When BaIn2O4 (space group P21/m) is calculated with r²SCAN, the phonon entropy at 50 K is 14.0 J/(mol K), the phonon entropy at 100 K is 47.6 J/(mol K), the phonon entropy at 200 K is 114.1 J/(mol K), the phonon entropy at 298 K is 168.0 J/(mol K), the phonon entropy at 600 K is 278.6 J/(mol K) and the phonon entropy at 1000 K is 365.4 J/(mol K).
When Sr3CdPtO6 (space group R-3c, rhombohedral) is calculated with r²SCAN, the phonon entropy at 50 K is 20 J/(mol K), the phonon entropy at 100 K is 75 J/(mol K), the phonon entropy at 200 K is 183 J/(mol K), the phonon entropy at 298 K is 267 J/(mol K), the phonon entropy at 600 K is 441 J/(mol K) and the phonon entropy at 1000 K is 576 J/(mol K).
When HgVO3 (space group P-1, triclinic) is calculated with r²SCAN+rVV10, the phonon entropy at 50 K is 21.0 J/(mol K), the phonon entropy at 100 K is 47.5 J/(mol K), the phonon entropy at 200 K is 92.5 J/(mol K), the phonon entropy at 298 K is 127.5 J/(mol K), the phonon entropy at 600 K is 202.0 J/(mol K) and the phonon entropy at 1000 K is 262.0 J/(mol K).
We ran r²SCAN+rVV10 on AuInSe2 (space group P42/m, tetragonal) and found that its phonon entropy at 50 K is 45.6 J/(mol K), its phonon entropy at 100 K is 88.0 J/(mol K), its phonon entropy at 200 K is 146.0 J/(mol K), its phonon entropy at 298 K is 183.6 J/(mol K), its phonon entropy at 600 K is 252.0 J/(mol K) and its phonon entropy at 1000 K is 302.8 J/(mol K).
When Na2Ba2UO2S4 (space group P-1, triclinic) is calculated with r²SCAN, the phonon entropy at 50 K is 46 J/(mol K), the phonon entropy at 100 K is 131 J/(mol K), the phonon entropy at 200 K is 268 J/(mol K), the phonon entropy at 298 K is 364 J/(mol K), the phonon entropy at 600 K is 546 J/(mol K) and the phonon entropy at 1000 K is 683 J/(mol K).
When Sm3NiGaS7 (space group P63) is calculated with r²SCAN, the phonon entropy at 50 K is 38 J/(mol K), the phonon entropy at 100 K is 121 J/(mol K), the phonon entropy at 200 K is 268 J/(mol K), the phonon entropy at 298 K is 372 J/(mol K), the phonon entropy at 600 K is 572 J/(mol K) and the phonon entropy at 1000 K is 722 J/(mol K).
When ErCo(CN)6 (space group P63/mmc, hexagonal) is calculated with r²SCAN, the phonon entropy at 50 K is 27 J/(mol K), the phonon entropy at 100 K is 83 J/(mol K), the phonon entropy at 200 K is 188 J/(mol K), the phonon entropy at 298 K is 274 J/(mol K), the phonon entropy at 600 K is 459 J/(mol K) and the phonon entropy at 1000 K is 615 J/(mol K).
When ZnPdPt2O6 (space group Cmmm, orthorhombic) is calculated with r²SCAN, the phonon entropy at 50 K is 12 J/(mol K), the phonon entropy at 100 K is 46 J/(mol K), the phonon entropy at 200 K is 118 J/(mol K), the phonon entropy at 298 K is 182 J/(mol K), the phonon entropy at 600 K is 327 J/(mol K) and the phonon entropy at 1000 K is 448 J/(mol K).
When EuCl3·6H2O (space group P2/c) is calculated with r²SCAN+rVV10, the phonon entropy at 50 K is 40 J/(mol K), the phonon entropy at 100 K is 117 J/(mol K), the phonon entropy at 200 K is 260 J/(mol K), the phonon entropy at 298 K is 374 J/(mol K), the phonon entropy at 600 K is 623 J/(mol K) and the phonon entropy at 1000 K is 834 J/(mol K). Experiment gives it a standard entropy of 407 J/(mol K) for EuCl3(H2O)6 (298 K).
When Gd2ZnO4 (space group C2/m, monoclinic) is calculated with r²SCAN, the phonon entropy at 50 K is 17.5 J/(mol K), the phonon entropy at 100 K is 52.5 J/(mol K), the phonon entropy at 200 K is 119.0 J/(mol K), the phonon entropy at 298 K is 172.2 J/(mol K), the phonon entropy at 600 K is 282.1 J/(mol K) and the phonon entropy at 1000 K is 368.2 J/(mol K).
When MnTe2S6 (space group C2/m, monoclinic) is calculated with r²SCAN+rVV10, the phonon entropy at 50 K is 35.1 J/(mol K), the phonon entropy at 100 K is 95.4 J/(mol K), the phonon entropy at 200 K is 206.1 J/(mol K), the phonon entropy at 298 K is 285.3 J/(mol K), the phonon entropy at 600 K is 434.7 J/(mol K) and the phonon entropy at 1000 K is 548.1 J/(mol K).
When CaAgF3 (space group Pnma, orthorhombic) is calculated with r²SCAN, the phonon entropy at 50 K is 24.0 J/(mol K), the phonon entropy at 100 K is 61.0 J/(mol K), the phonon entropy at 200 K is 121.0 J/(mol K), the phonon entropy at 298 K is 164.0 J/(mol K), the phonon entropy at 600 K is 247.0 J/(mol K) and the phonon entropy at 1000 K is 309.5 J/(mol K).